Computed values

LaNi2P2 (I4/mmm) by LDA => conventional cell volume (Z = 2) 146.6 Å³
Heusler ScPd2Ga by rev-vdW-DF2 => conventional cell volume (Z = 4) 257.1 Å³
ScAuGe (P6_3mc) by PET-OMAD-S (machine-learned potential) => conventional cell volume (Z = 2) 108.9 Å³, volume per atom 18.16 Å³
ordered Ta0.5Nb0.5P (Pmma) by SevenNet-l3i5 (machine-learned potential) => conventional cell volume 128.8 Å³, number of atoms in the cell 8
RbCdCl2Br (P4/mmm) by LDA => conventional cell volume (5 atoms) 138.2 Å³
YScAlN3 (P3m1) by PBE => conventional cell volume (6 atoms) 69.33 Å³
In2Ga4PSb4As (Pm) by PBE => conventional cell volume 351.0 Å³, number of formula units Z 1
SrPdZnGa (R3m) by r2SCAN => conventional cell volume (hexagonal axes, 12 atoms) 273.4 Å³, volume per atom 22.79 Å³
RuNiSi4 (R-3m) by PBEsol => conventional cell volume (hexagonal axes) 250.3 Å³, number of atoms in the cell 18
Sc3NbO (Pm-3m) by MACE-MPA-0 (machine-learned potential) => conventional cell volume (Z = 1) 87.99 Å³
Na4Ag2O (I4/mmm) by r2SCAN => conventional cell volume (14 atoms) 251.3 Å³
HfTa3NbC5 (Imm2) by PBE => conventional cell volume 229.2 Å³, number of atoms in the cell 20
LiAg3 (P6_3/mmc) by PBE => conventional cell volume 137.0 Å³, number of formula units Z 2
SrPt2ZnMg (I-4m2) by PBEsol => conventional cell volume 201.0 Å³, number of formula units Z 2
ZrPdNiGa (F-43m) by HSE06 => conventional cell volume 244.8 Å³, number of formula units Z 4, volume per atom 15.30 Å³
Fe3RhN (Pm-3m) by PBE (remark: doubtful) => conventional cell volume (5 atoms) 57.09 Å³
Ca2AlOsO6 (P2_1/c) by r2SCAN => conventional cell volume 215.8 Å³, number of formula units Z 2
SrZrSi (P2/m) by r2SCAN => conventional cell volume (Z = 16) 1384 Å³
ZrReP (Pnma) by PBE => conventional cell volume (Z = 4) 190.1 Å³
YPdGa2Al4 (P4/mmm) by PBEsol => conventional cell volume 143.1 Å³, number of formula units Z 1
Ta2NbCN2 (Pm) by MACE-MPA-0 (machine-learned potential) => conventional cell volume 70.07 Å³, number of atoms in the cell 6
PtPd3Ni4 (I4/mmm) by PBEsol => conventional cell volume (16 atoms) 202.4 Å³
ZrMoH (Amm2) by PBEsol => conventional cell volume (6 atoms) 77.83 Å³, volume per atom 12.97 Å³
Nb2Mo4IrGa (Pm) by PET-OMAD-S (machine-learned potential) => conventional cell volume 124.1 Å³, number of formula units Z 1